DFT results

Ba2Ca3Pt4 (space group P21/c) by r²SCAN => electrons per atom (filled shells, Ba 5p) 6.0, band centre from the Fermi level (filled shells, Ba 5p) -13.66 eV, electrons per atom (filled shells, Pt 5d) 9.5, band centre from the Fermi level (filled shells, Pt 5d) -2.71 eV
V3IrGeSi3 (space group R3), on the lattice of Co3IrGeSi3 by HSE06 => density of states within about 0.2 eV of the Fermi level 0.302 states/eV per atom
Ag₂BeSnTe₄ (space group I-4) by r2SCAN+rVV10 => shear modulus 17 GPa, Young's modulus 47 GPa
CoCrAs₂ (space group Pmn2₁), (100)-oriented surface, 3.5 Å thick layer by HSE06 => work function 4.9 eV
SrGd₂O₄ (001) (Pnma) on SrTiO₃ (110) (Pm-3m) by r2SCAN+rVV10 with HSE06 band edges (remark: 4f levels left out) => valence offset (film less substrate) 0.0788 eV, conduction offset (film less substrate) 1.83 eV
In₂AlVO₆ (space group R3) by r2SCAN+U => highest phonon frequency 693 cm-1, highest longitudinal phonon frequency at gamma 682 cm-1, mean phonon frequency 374 cm-1, Debye temperature of the mean phonon frequency 717 K, widest phonon gap 20 cm-1, zero point energy 69.5 meV/atom
RhPt₃ (space group Pm-3m) by r²SCAN => net magnetic moment 0.5 μB per atom
Fe5Co2 (space group C2/m) by r²SCAN (remark: metallic, and in good metals electrons carry most of the heat) => bulk over shear modulus 1.94, longitudinal sound speed 6.28 km/s, transverse sound speed 3.47 km/s, mean sound speed 3.87 km/s, Debye temperature 510 K, minimum lattice thermal conductivity 1.4 W/(m K)
Mn3GaC2 (space group P63/mmc) by r²SCAN => net magnetic moment 0.0 μB per atom
scandium monotelluride (ScTe) (space group P6₃/mmc), at T = 600 K by r²SCAN (remark: metallic, and in good metals electrons carry most of the heat; by r2SCAN, their part is 9 W/(m K) at 300 K; the lattice part leaves out scattering by electrons, so may be too high) => lattice thermal conductivity (a) 2.1 W/(m K), lattice thermal conductivity (b) 2.1 W/(m K), lattice thermal conductivity (c) 3.2 W/(m K)
SrZnAsO (space group P-3m1), at 600 K by r²SCAN => lattice thermal conductivity 4.0 W/(m K), isotopically pure lattice thermal conductivity 4.0 W/(m K), lattice thermal conductivity in 100 nm grains 2.7 W/(m K), lattice thermal diffusivity 1.9 mm²/s, isochoric heat capacity 2.06 MJ/(m³ K), heat capacity weighted anharmonic linewidth percent of frequency 5.1
Rh₂ZrAl (space group I4/mmm) by r²SCAN => colour CIELAB (L*) 73, colour CIELAB (a*) 1, colour CIELAB (b*) 6, colour CIELAB (C*) 6
Er2Al (space group Pnma) by r²SCAN => elastic constant (C11) 102 GPa, elastic constant (C12) 31.5 GPa, elastic constant (C13) 31.6 GPa, elastic constant (C22) 112 GPa, elastic constant (C23) 56.5 GPa, elastic constant (C33) 95.1 GPa
Ni2Pt3 (space group P-1) by r²SCAN => elastic constant (C11) 347 GPa, elastic constant (C12) 165 GPa, elastic constant (C13) 164 GPa, elastic constant (C22) 349 GPa, elastic constant (C23) 173 GPa, elastic constant (C33) 341 GPa
Cs₂K₄Cu₂O₅ (space group C2/m) by r²SCAN => electron mass (along [101]) 5.3 m_e
TiMn₃P₂ (space group C2/m) by r²SCAN => states at the Fermi level per eV per atom of its element (Ti 3d) 0.69, states at the Fermi level per eV per atom of its element (Mn 3d) 0.52, states at the Fermi level per eV per atom of its element (P 3p) 0.10
β-silicon nitride (space group P6₃/m), interstitial lithium, at the allowed chemical potentials that minimize its formation energy by r2SCAN with HSE06 band edges (remark: further charges may be stable) => formation energy with Fermi level in mid gap 1.09 eV
CoGaCr₂O₆ (space group R3) by r2SCAN+U => net magnetic moment 0.6 μB per atom
Sc₄ZrRh (space group P4/mmm) by r²SCAN => net magnetic moment 0.0 μB per atom
SrI2 (space group R-3m), sheet, 2 layers by HSE06+D3 => surface ionization energy 7.4 eV
RaCuAmS₃ (space group Cmcm) by r²SCAN => states at the Fermi level 0.44 per eV per atom
Li₃UO₄ (space group I4/mmm) by r2SCAN+U => mean electron effective mass 2.60 electron masses
Hf3ZrO8 (space group P1), electrons by HSE06 with spin–orbit coupling => Seebeck coefficient at 900 K (doping 1e+18 per cm³) -814 μV/K, Seebeck coefficient at 900 K (doping 1e+19 per cm³) -616 μV/K, Seebeck coefficient at 900 K (doping 1e+20 per cm³) -418 μV/K, Seebeck coefficient at 900 K (doping 1e+21 per cm³) -227 μV/K
Pu₃Au₄Al₂ (space group C2/m) by r²SCAN => field gradient Vzz (Al) 2.50 ×10²¹ V/m², field gradient's asymmetry (Al) 0.54, quadrupole coupling size (Al) 8.85 MHz, highest NQR line (Al) 2.53 MHz
Nb3Al3C (space group Fd-3m) by r²SCAN => volume 15 Å³ per atom
oxygen difluoride (OF₂) (space group Pnma), P = 6 GPa by HSEsol => theoretical smallest direct gap 4.946 eV
FeRu5Al4 (space group P4/mmm) by HSE06 => theoretical band gap 0.0 eV
Sc5BS4 (space group I4/m) by r²SCAN (remark: metallic, and in good metals electrons carry most of the heat) => bulk over shear modulus 1.37, longitudinal sound speed 7.58 km/s, transverse sound speed 4.61 km/s, mean sound speed 5.09 km/s, Debye temperature 586 K, minimum lattice thermal conductivity 1.4 W/(m K)
FeNi5 (space group Cmmm) by r²SCAN (remark: metallic, and in good metals electrons carry most of the heat) => electronic thermal conductivity by Wiedemann Franz at 300 K (PBEsol) 370 W/(m K), bulk over shear modulus 2.02, longitudinal sound speed 6.26 km/s, transverse sound speed 3.42 km/s, mean sound speed 3.81 km/s, Debye temperature 514 K, minimum lattice thermal conductivity 1.5 W/(m K)
PdAuIn2 (space group P-3m1), -1.5% biaxial strain in the (0001) plane by PBEsol => lowest optical phonon at the zone centre (negative if imaginary) 98.86 cm⁻¹
PbNiCo₃O₈ (space group C2/m) by r2SCAN+U => mean electron effective mass 0.69 electron masses
Pt2NiSi6 (space group P-3m1) by r²SCAN => resistivity from phonons at 300 K (in the basal plane) 19.93 μΩ cm, resistivity from phonons at 300 K (along c) 29.30 μΩ cm, electron-phonon coupling constant λ 0.418, electrons' mean free path at 300 K 8.657 nm